Calculated properties

We ran r²SCAN on Sr2ScRuO6 (C2/m, #12) and found that its B/G ratio is 2.45, its longitudinal elastic wave velocity (vl) is 6.84 km s⁻¹, its transverse acoustic velocity is 3.52 km s⁻¹, its Debye velocity is 3.94 km s⁻¹, its Debye temperature is 503 K and its minimum lattice thermal conductivity κ_min is 1.4 W m-1 K-1.